Computed values

| crystal | space group | system | method | remark | result | measured |
|---|---|---|---|---|---|---|
| CoFe | P-6m2, #187 | - | PBEsol | doubtful: it relaxed to a cell whose proportions differ from the given one's by over 8% | electronic DOS in a window of about ±0.4 eV centered on the Fermi energy 1.849 states/eV per atom; spin polarisation near the Fermi level 4.99 %; maximum spin magnetic moment on a single atom 0.145 μB | CoFe (Pm-3m): ordered moment 2.8 μB (for Fe, ordered alloy, approximate, neutron diffraction and magnetization) |
| CrSnS2 | R-3m | spins up-up-down | PBEsol+SOC | - | electronic DOS in a window of about ±0.4 eV centered on the Fermi energy 0.549 states/eV per atom; maximum spin magnetic moment on a single atom 2.701 μB; maximum absolute local orbital moment 0.026 μB; energy relative to the ferromagnetically initialized state -0.883 meV per Cr atom | - |
| Cu5Si2S7 | C2 | neutral N interstitial, 28-atom cell | optB88-vdW | - | electronic DOS in a window of about ±0.4 eV centered on the Fermi energy 0.385 states/eV per atom | - |
| Ta17RuC9 | R3m | - | r²SCAN | - | electronic DOS in a window of about ±0.4 eV centered on the Fermi energy 0.317 states/eV per atom | - |
| CrRh2 | C2/m, #12 | - | PBEsol | - | electronic DOS in a window of about ±0.4 eV centered on the Fermi energy 1.157 states/eV per atom; maximum spin magnetic moment on a single atom 1.115 μB | - |
| BaSr2FeO5 | Immm | spins alternating (001) planes | WC | - | electronic DOS in a window of about ±0.4 eV centered on the Fermi energy 0.322 states/eV per atom; maximum spin magnetic moment on a single atom 2.387 μB | - |
| HfMo3Se2Te6 | P3m1, #156 | - | LDA | - | electronic DOS in a window of about ±0.4 eV centered on the Fermi energy 0.266 states/eV per atom | - |
| Ni15Sn4Sb | P4/mmm | Bi substituting for Sn (site 1 of 2), 25% Bi | PBEsol | doubtful: the average over energy may be far from the value at the Fermi level itself, and can even change the other way | electronic DOS in a window of about ±0.4 eV centered on the Fermi energy 0.655 states/eV per atom | - |
| caesium arsenide | P63cm, #185 | sulfur at the arsenic position (SAs), substituted fraction x = 1/6 | PBEsol | - | electronic DOS in a window of about ±0.4 eV centered on the Fermi energy 0.290 states/eV per atom | - |
| Ti3SnN | Cmcm, #63 | - | r²SCAN | - | electronic DOS in a window of about ±0.4 eV centered on the Fermi energy 0.594 states/eV per atom | - |
| Au2Cu2SnSb | I4mm, #107 | neutral gold vacancy defect (VAu) (next to 1 Au, 4 Cu, 4 Sb and 1 Sn), supercell of 30 atoms | r²SCAN+SOC | - | electronic DOS in a window of about ±0.4 eV centered on the Fermi energy 0.334 states/eV per atom | - |
| Mg2Ir2LiZn3 | C222, #21 | - | TM | - | electronic DOS in a window of about ±0.4 eV centered on the Fermi energy 0.354 states/eV per atom | - |
| AuCu | P-3m1, #164 | cobalt at the copper position (CoCu), substituted fraction x = 1/18 | PBEsol | - | electronic DOS in a window of about ±0.4 eV centered on the Fermi energy 0.396 states/eV per atom; spin polarisation near the Fermi level -20.24 %; maximum spin magnetic moment on a single atom 1.505 μB | - |
| TiMo3S2Se4Te2 | P3m1, #156 | - | GAM | - | electronic DOS in a window of about ±0.4 eV centered on the Fermi energy 0.314 states/eV per atom; spin polarisation near the Fermi level 3.26 %; maximum spin magnetic moment on a single atom 0.157 μB | - |
| Sc8P3Te3S | R-3m, #166 | - | r²SCAN | - | electronic DOS in a window of about ±0.4 eV centered on the Fermi energy 0.495 states/eV per atom | - |
| ScCoBC | Pmm2 | 3 + 3 superlattice | rVV10 | - | electronic DOS in a window of about ±0.4 eV centered on the Fermi energy 0.579 states/eV per atom | - |
| Ca2LaYGa4SiGe3 | Cm | - | r²SCAN | - | electronic DOS in a window of about ±0.4 eV centered on the Fermi energy 0.331 states/eV per atom; mixing enthalpy with respect to C2/m Ca2LaYGa4Si4 and C2/m Ca2LaYGa4Ge4 2.342 meV/atom | - |
| Sr2RuCo3Ge4 | C222, #21 | iridium at the cobalt position (IrCo) (site 2 of 3), substituted fraction x = 1/9 | r²SCAN | - | electronic DOS in a window of about ±0.4 eV centered on the Fermi energy 0.506 states/eV per atom | - |
| Ti2MoAl | P4/mmm, #123 | - | MS-B86bl | - | electronic DOS in a window of about ±0.4 eV centered on the Fermi energy 0.691 states/eV per atom | - |
| Be4HfZr | C2/m, #12 | - | OFR2 | - | electronic DOS in a window of about ±0.4 eV centered on the Fermi energy 0.611 states/eV per atom | - |
| Np2TaRh9 | P-3m1, #164 | - | HSE06 | - | electronic DOS in a window of about ±0.4 eV centered on the Fermi energy 0.571 states/eV per atom; spin polarisation near the Fermi level 6.84 %; maximum spin magnetic moment on a single atom 2.873 μB | - |
| Ir10CuPd | P-6m2 | - | optB88-vdW | - | electronic DOS in a window of about ±0.4 eV centered on the Fermi energy 1.168 states/eV per atom | - |
| Co2ZrSi2 | I4/mmm | In substituting for Si, 1 in 10 | r²SCAN | - | electronic DOS in a window of about ±0.4 eV centered on the Fermi energy 0.526 states/eV per atom | - |
| HfPd12In3 | P4/mmm, #123 | - | PBEsol | - | electronic DOS in a window of about ±0.4 eV centered on the Fermi energy 0.654 states/eV per atom | - |
| HfZr4Se5Te5 | P3m1 | on the lattice of HfTi4Se5Te5 | SCAN+rVV10 | - | electronic DOS in a window of about ±0.4 eV centered on the Fermi energy 0.267 states/eV per atom | - |
| LaMn2Si2N | Cmmm, #65 | -1% axial strain in the [100] direction | r²SCAN | - | electronic DOS in a window of about ±0.4 eV centered on the Fermi energy 0.461 states/eV per atom; maximum spin magnetic moment on a single atom 2.636 μB | - |
| LaRuNiGa2 | P4/nmm | neutral Ga vacancy (4-fold site), 30-atom cell | optB88-vdW | - | electronic DOS in a window of about ±0.4 eV centered on the Fermi energy 0.663 states/eV per atom | - |
| Y5CS5 | C2/m, #12 | - | r²SCAN | - | electronic DOS in a window of about ±0.4 eV centered on the Fermi energy 0.200 states/eV per atom | - |
| ScTaZn4 | P63mc, #186 | - | HSE06 | - | electronic DOS in a window of about ±0.4 eV centered on the Fermi energy 0.812 states/eV per atom | - |
| B2 cobalt monosilicide | - | niobium at the cobalt position (NbCo), 12.5% Nb substitution | r²SCAN-L | - | electronic DOS in a window of about ±0.4 eV centered on the Fermi energy 0.564 states/eV per atom; spin polarisation near the Fermi level -21.85 % | - |
| ZrPtSe2Te2 | Cm | - | r²SCAN+D3(BJ) | - | electronic DOS in a window of about ±0.4 eV centered on the Fermi energy 0.202 states/eV per atom; highest Gamma-point phonon wavenumber of the calculated cell 242.8 1/cm | - |
| YHfGe | P4/nmm, #129 | neutral yttrium-on-hafnium antisite defect (YHf), supercell of 24 atoms | r²SCAN | - | electronic DOS in a window of about ±0.4 eV centered on the Fermi energy 0.694 states/eV per atom | - |